Calculated properties

- AuBiCa2 [Immm, #71]: r²SCAN unit cell volume (8 atoms) 217.4 Å³